orthorhombic Sr2Fe4CP3 (Amm2) by r²SCAN -> volume of the unit cell (Z = 2) 329.8 Å³, volume per atom 16.49 Å³
SrHgTi2O6 (Immm) by GGA-PBE -> unit cell volume 477.2 Å³, number of formula units Z 4
monoclinic ordered BeZnSe0.5S1.5 (C2) by GGA-PBEsol -> cell volume V (16 atoms) 274.7 Å³, volume per atom 17.17 Å³
orthorhombic ordered Ta1.5Nb0.5Ni (Fmm2) by LDA -> unit cell volume (24 atoms) 358.5 Å³
tetragonal Ta2S (P4/ncc) by r2SCAN+rVV10 -> unit-cell volume (60 atoms) 1090 Å³
monoclinic Pt4Pd (C2/m) by GGA-PBEsol -> conventional cell volume (Z = 2) 148.8 Å³, volume per atom 14.88 Å³
triclinic (C6H2O2Cl2)(Br2) (P-1) by r²SCAN -> unit cell volume (14 atoms) 260.1 Å³
orthorhombic Hf2AlN3 (Immm) by PET-OMat-S (machine-learned potential) -> cell volume (12 atoms) 129.3 Å³